Calculated properties

| Crystal | Symmetry | Case | Functional | Result |
|---|---|---|---|---|
| ScZrGe | P4/nmm | (001) surface plane, thickness t = 22.5 Å | rev-vdW-DF2 | electron work function 3.37 eV |
| CoPt4Cu3 | P3m1 | - | DFT-PBEsol | formation energy from the elements -0.07 eV atom⁻¹ |
| Sc4AsSe3 | Cmmm | - | DFT-HSE06 | bulk modulus B0 87 GPa |
| IrSbS0.75Te0.25 | P2_13 | random solid solution | DFT-r2SCAN | formation energy from the elements -0.52 eV atom⁻¹ |